MACE-MPA-0 (machine-learned potential) predicts that CdB$_{2}$O$_{4}$ (cadmium metaborate) (#87) (-2.4% strain applied along the [001] axis) has a strain energy per atom of 5.657 meV/atom and an axial stress under uniaxial loading (tensile positive) of -6.888 GPa.
r2SCAN shifted to the HSE06 gap gives Rh(SO$_{4}$)F (#2) an absorption threshold for vertical transitions at α = 1 μm⁻¹ of 3.44 eV, a computed E$_{onset}$ − E$_{g}$ of 0.22 eV, an absorption threshold for vertical transitions at α = 10 μm⁻¹ of 3.82 eV, a coefficient of direct absorption for 589 nm light of 0.00 per μm and an ideal solar conversion efficiency of a 0.5 micron thick PV cell without phonon-assisted absorption of 1.6 %.